DFT results

## BAlN2 [No. 156]
PET-MAD-S 1.6 (machine-learned potential) results
volume of the unit cell (Z = 1): 32.83 Å³
volume per atom: 8.208 Å³

## V2FeS4 [C2/m]
PET-OMat-S (machine-learned potential) results
volume of the unit cell (14 atoms): 201.6 Å³

## CsNa2BN2 [No. 139]
PET-OMAD-S (machine-learned potential) results
volume of the unit cell: 197.4 Å³
number of formula units Z: 2

## dilithium peroxide [No. 187]
MACE-MPA-0 (machine-learned potential) results
volume of the unit cell: 35.70 Å³
number of atoms in the cell: 4

## Dy6Cu16Al7 [Fm-3m]
r²SCAN results
volume of the unit cell (116 atoms): 1832 Å³
volume per atom: 15.79 Å³

## BeZn2SeTeS [No. 8]
GGA-PBEsol results
volume of the unit cell: 506.6 Å³
number of atoms in the cell: 24
volume per atom: 21.11 Å³

## Ac2BiSb [No. 166]
r2SCAN+rVV10 results
volume of the unit cell (hexagonal axes): 475.4 Å³
number of atoms in the cell: 12

## RhNi2Ag [No. 156]
GGA-PBEsol results
volume of the unit cell: 52.02 Å³
number of formula units Z: 1